rhombohedral intermetallic PtCu6 (R-3m) by r²SCAN => total magnetic moment 0.00 μB per formula unit
BaNiF4 (Cmc21) by HSE06+D3 (remark: in its own antiferromagnetic order) => total magnetic moment 0.00 μB per formula unit
HfNi7 (P-6m2) by mBEEF (remark: another spin order may be lower) => total magnetic moment 2.72 μB per formula unit
Cd5TeSe4 (I-4) by r²SCAN => total magnetic moment 0.00 μB per formula unit